| crystal | space group | system | theory | 50% quantile of the κ_L-weighted phonon frequency distribution [cm^-1] | 90% quantile of the κ_L-weighted phonon frequency distribution [cm^-1] |
|---|---|---|---|---|---|
| InScMgS4 | Imma | at 300 K | r2SCAN meta-GGA | 45 | 123 |
| Zn2GeO4 | P4122 | at 300 K | r2SCAN meta-GGA | 57 | 101 |
| SnCdSbAs | Cc | at 300 K | r2SCAN+rVV10 | 24 | 73 |
| MgInCrO4 | P4122 | at 300 K | r2SCAN+U | 71 | 195 |
| SrGeOS2 | P212121 | at 600 K | r2SCAN meta-GGA | 38 | 274 |
| AlInCu2S4 | I-42m | at 600 K | r2SCAN meta-GGA | 31 | 63 |
| NiZnF6 | R-3 | at 300 K | r2SCAN+U | 63 | 118 |
| HP-potassium triborate | C2/c | at 300 K | r2SCAN meta-GGA | 150 | 565 |
| Ba3B2S6 | C2/c | at 600 K | r2SCAN+rVV10 | 39 | 91 |
| InGeTe3 | R-3 | at 600 K | r2SCAN+rVV10 | 30 | 57 |
| HoRbSe2 | R-3m | at 300 K | r2SCAN+rVV10 | 53 | 105 |
| BaMnS2O8 | R-3 | at 600 K | r2SCAN+U | 52 | 158 |
| KCr(SO4)2 | P-3 | at 300 K | r2SCAN+U | 66 | 347 |
| InCuSrTe3 | P21/m | at 300 K | r2SCAN+rVV10 | 29 | 88 |
| Ca2HoTaO6 | P21/c | at 600 K | r2SCAN meta-GGA | 58 | 289 |
| ordered BaSe0.5S0.5 | Pmmn | at 300 K | r2SCAN+rVV10 | 43 | 89 |
| PdCaF6 | P-31c | at 300 K | r2SCAN meta-GGA | 42 | 236 |
| CdCa2P2 | Cmc21 | at 600 K | r2SCAN meta-GGA | 42 | 160 |
| La2O4 | C2/m | at 300 K | r2SCAN meta-GGA | 76 | 170 |
| AlMg30CuO32 | P4/mmm | at 600 K | r2SCAN meta-GGA | 70 | 335 |
| BiSiTe3 | P-31m | at 600 K | r2SCAN+rVV10 | 24 | 59 |
| MoZnN2 | P63/mmc | at 600 K | r2SCAN meta-GGA | 185 | 317 |
| ZnMgSi2P4 | I-4 | at 600 K | r2SCAN meta-GGA | 55 | 157 |
| Al3LaCaO7 | Cmm2 | at 300 K | r2SCAN meta-GGA | 75 | 411 |
| Ca2CrSbO6 | P21/c | at 600 K | r2SCAN+U | 85 | 248 |
| Zn2Si2SbAs3 | C2 | at 300 K | r2SCAN meta-GGA | 45 | 97 |
| YSiF7 | P21 | at 300 K | r2SCAN meta-GGA | 75 | 235 |
| Ga2Cu2TeS3 | C2 | at 300 K | r2SCAN meta-GGA | 36 | 61 |
| ZnGaSnSb3 | Imm2 | at 600 K | r2SCAN+rVV10 | 36 | 79 |
| smithsonite (ZnCO3) | R-3c | at 600 K | r2SCAN meta-GGA | 97 | 306 |
| mercury tetraborate | Pmn21 | at 600 K | r2SCAN meta-GGA | 295 | 669 |
| octalithium silicate | P63cm | at 300 K | r2SCAN meta-GGA | 102 | 179 |